DFT results

La2Hf2O7(110)/TiNb3O6(10-11) heterointerface by r2SCAN+rVV10 with HSE06 band edges -> valence offset (film less substrate) -3.03 eV, conduction offset (film less substrate) 1.53 eV